DFT results

formula & symmetry & system & theory & remark & result \\
\hline
NiNaAsO$_4$ & R$\bar{3}$ & - & r2SCAN+U & - & absolute value of the nuclear quadrupole coupling constant of nickel 0.475 MHz; highest Ni NQR frequency 0.238 MHz; principal component of the electric field gradient at the arsenic site -7.34 ×10²¹ V/m²; η of the EFG at As 0.00; absolute value of the nuclear quadrupole coupling constant of arsenic 55.2 MHz; highest As NQR frequency 27.6 MHz \\
MgCu4 & I4/m & - & r2SCAN & - & mean atoms-in-molecules (AIM) charge on Mg 1.59 e; mean atoms-in-molecules (AIM) charge on Cu -0.40 e \\
Al$_3$V$_2$ & C2/m & - & PET-OMAD-S (machine-learned potential) & - & bulk modulus B 128 GPa \\
CrN$_2$ & P$\bar{6}$m2 & - & r2SCAN & - & second-order elastic constant C$_{11}$ 556 GPa; second-order elastic constant C$_{12}$ 169 GPa; second-order elastic constant C$_{13}$ 149 GPa; second-order elastic constant C$_{33}$ 1240 GPa; second-order elastic constant C$_{44}$ 253 GPa \\
Mn2RuSn & I-4m2 & - & r2SCAN & - & Mn 3d electron count per atom (filled states) 5.6; manganese 3d band centre (filled states only, Fermi level at zero) -3.37 eV; Ru 4d electron count per atom (filled states) 7.6; ruthenium 4d band centre (filled states only, Fermi level at zero) -2.38 eV; Sn 5s electron count per atom (filled states) 1.4; tin 5s band centre (filled states only, Fermi level at zero) -8.77 eV \\
wolframite-type TaScO$_4$ & - & missing Sc atom & r2SCAN with HSE06 band edges & further charges may be stable & ZPL (e⁻ capture at q = +1) 4.04 eV; relaxation energy for electron capture in charge state +1 3.17 eV \\
Ga$_4$In$_2$TeS$_3$Se$_2$ & Cm & - & MACE-MPA-0+D3(BJ) (machine-learned potential) & - & bulk modulus B 27 GPa \\
MoWTeSe$_3$ & P$\bar{6}$m2 & - & r2SCAN+rVV10 & - & mean vibrational wavenumber of the W sublattice 161 cm-1; mean vibrational wavenumber of the Mo sublattice 222 cm-1; mean vibrational wavenumber of the Te sublattice 145 cm-1; mean vibrational wavenumber of the Se sublattice 193 cm-1 \\
AlYCa & P6$_3$/mmc & - & r2SCAN & - & formation enthalpy -0.28 eV/atom \\
CuBSeS & I2$_1$2$_1$2$_1$ & holes in the valence band & HSE06 + spin-orbit coupling & - & Seebeck coefficient at 600 K and a carrier concentration of 1e+18 cm⁻³ 642 μV/K; Seebeck coefficient at 600 K and a carrier concentration of 1e+19 cm⁻³ 446 μV/K; Seebeck coefficient at 600 K and a carrier concentration of 1e+20 cm⁻³ 270 μV/K; Seebeck coefficient at 600 K and a carrier concentration of 1e+21 cm⁻³ 137 μV/K \\
graphite (C) & P6$_3$/mmc & dilute solid solution of arsenic & r2SCAN+rVV10 & it replaces C & enthalpy of solution from the pure element 5.44 eV; solution energy referenced to the solute chemical potential at saturation 5.44 eV; solute misfit volume 9.4 Å³ per solute atom \\
La2O2Te & P-3m1 & - & r2SCAN & - & formation enthalpy -3.19 eV/atom \\